Simulation summary

We ran HSE06 on Ba₂FePbN₆ in P4/mmm, #123 (remark: another spin order may be lower) and found that its total magnetic moment per formula unit is 3.43 μB.

When Cu3SnO5 in P1 is calculated with HSE06+D3, the total magnetic moment per formula unit is 0.00 μB.

We ran rev-vdW-DF2 on PdCrTe₄ in P2/m, #10 (remark: other calculations of this phase find no net moment) and found that its total magnetic moment per formula unit is 2.67 μB.

When CuBe in P6₃/mmc, #194 is calculated with r2SCAN, the total magnetic moment per formula unit is 0.00 μB.

We ran r2SCAN on Ca2Pd7ZnP3 in I-4m2 and found that its total magnetic moment per formula unit is 0.00 μB.

We ran r2SCAN on Zr₃NbC₄ in R3̄m, #166 and found that its total magnetic moment per formula unit is 0.00 μB.

When CsBaSb in Pnma, #62 is calculated with r²SCAN+rVV10, the total magnetic moment per formula unit is 0.00 μB.

We ran r2SCAN on La₂SeS₂ in I4̄2d, #122 and found that its total magnetic moment per formula unit is 0.00 μB.

We ran r²SCAN+rVV10 on fergusonite LaNbO4 in C2/c and found that its total magnetic moment per formula unit is 0.00 μB.

When Hf₄CoAg in P4/mmm, #123 is calculated with HSE06 (remark: other calculations of this phase find no net moment), the total magnetic moment per formula unit is 1.23 μB.

We ran r2SCAN on BeHf6N4 in R-3m and found that its total magnetic moment per formula unit is 0.00 μB.

We ran r2SCAN on LuFe₂Ga₂ in I4/mmm, #139 (remark: the magnetic order is undecided) and found that its total magnetic moment per formula unit is 4.42 μB.